Calculated properties

* NaCl-type DyP: r²SCAN phonon-limited resistivity at room temperature along the most conductive direction (r2SCAN, with any spin-orbit correction) 30.01 μΩ·cm